Calculated properties

HSE06 predicts that a nearest-neighbor $\mathrm{Sc_{Zr}}$–$\mathrm{Y_{Zr}}$ pair in monoclinic ZrO$_{2}$ has a metastable double acceptor level (-1/-2) above E$_{v}$ of 0.78 eV and a metastable double acceptor level (-1/-2) below E$_{c}$ of 4.43 eV.
LDA predicts that wurtzite MgTe (space group P6$_{3}$mc, No. 186) has a minimum optical phonon frequency ω$_{min}$ at the Γ point (imaginary modes negative) of 36.41 cm⁻¹, a relative permittivity ε$_{r}$ (electronic contribution, averaged over directions) of 5.614, a long-wavelength index of refraction (isotropic average) of 2.369 and a birefringence Δn (n$_{e}$ − n$_{o}$) of 0.026.
r2SCAN+D3(BJ) predicts that ZrTa2MoS8 (space group Cm) has a density of states within about 0.4 eV of the Fermi energy of 0.479 states/eV per atom.
r2SCAN+rVV10 gives TlHg$_{3}$Sb$_{2}$Br$_{3}$ (space group Pbcm, No. 57) a formation energy relative to the convex hull of 0.0 meV atom⁻¹, a cohesion energy of 2.08 eV/atom, a crystallographic density D$_{x}$ of 7.46 g/cm^3 and a ΔE$_{f}$ with SOC of -0.441 eV/atom.
r²SCAN predicts that Sc$_{2}$ZrAl$_{5}$ (space group I4/mmm, No. 139) has an absorption cross section per unit volume of a small sphere in water from 400 to 700 nm of 13 μm²/μm³ and an absorption cross section per unit volume of a small sphere in water from 700 to 1350 nm of 4.0 μm²/μm³.
HSE06 predicts that NaCaGeBr5 (space group C2/c) has a calculated band gap E$_{g}$ of 4.03 eV.
HSE06 predicts that EuICl (space group Pmmn, No. 59) has a calculated band gap E$_{g}$ of 3.41 eV.
r2SCAN+rVV10 predicts that C$_{8}$HCsN$_{4}$O$_{2}$ (space group P$\bar{1}$, No. 2) has a C44 of 6.5 GPa, a C55 of 8.1 GPa, a C66 of 12.1 GPa, a C14 of 0.5 GPa, a C15 of 4.0 GPa and a C16 of -9.7 GPa.
r²SCAN predicts that SnBi2Sb2 (space group P-3m1) has a shear elastic modulus of 20 GPa and an E of 50 GPa.
r²SCAN gives Mg$_{2}$ZnO$_{3}$ (space group P4/nmm, No. 129) (under uniaxial strain of +3% in the [100] direction) a cell parameter along the c axis of 12.54 Å, a crystallographic density D$_{x}$ of 4.675 g/cm^3, an average nearest-neighbor distance of 2.081 Å, a min. Mg–1NN distance of 2.069 Å, a longest Mg bond length in the first coordination shell of 2.142 Å and an average lateral strain of -0.641 %.
r2SCAN+rVV10 with HSE06 band edges gives the GaSe(0001) (P6$_{3}$/mmc)/cubic BeSe(111)A interface an E$_{v}$(film) - E$_{v}$(substrate) of -0.270 eV and an E$_{c}$(film) - E$_{c}$(substrate) of -1.81 eV.
r²SCAN gives eta-Mo$_{4}$Ni$_{2}$C an unscreened plasma energy ħω_pl of 3.7 eV, a Fermi-surface rms of the electron group velocity of 0.32 ×10⁶ m/s, a logarithmic average phonon frequency ω$_{log}$ of 20 meV, an Allen–Dynes root-mean-square phonon frequency ω$_{2}$ of 27 meV, an EPC constant λ × second moment of the phonon energy ⟨ω²⟩ of 450 meV² and a median phonon energy weighted by α²F(ω)/ω of 18 meV.
HSE06 gives In$_{3}$AlP$_{2}$ (space group Ibam, No. 72) a density of states within about 0.4 eV of the Fermi energy of 0.217 states/eV per atom.
r2SCAN+rVV10 predicts that amorphous Si oxynitride with 85% N (remark: a learned potential made the glass) has an amorphous limit of thermal conductivity (Cahill–Pohl) at 300 K of 1.6 W m-1 K-1, a κ$_{min}$ (Cahill-Pohl, high-T limit) of 2.3 W m-1 K-1, a speed of sound (longitudinal) of 9.66 km/s and a transverse sound velocity of 5.60 km/s.
PBEsol gives Au$_{2}$HgSiS$_{2}$Se$_{2}$ (space group C2, No. 5) a calculated band gap E$_{g}$ of 1.21 eV.
r2SCAN+rVV10 with HSE06 band edges gives the cubic ScN(100)/hexagonal AlN(10$\bar{1}$0) interface an E$_{v}$(film) - E$_{v}$(substrate) of 1.85 eV and an E$_{c}$(film) - E$_{c}$(substrate) of -2.87 eV.